{"compound": "orthorhombic KNaTe", "space_group": "Pnma, #62", "method": "phonons at Γ and the response to a field (r2SCAN)", "static permittivity entered in the AMSET transport calculation": 8.1, "effective POP energy [meV]": 19}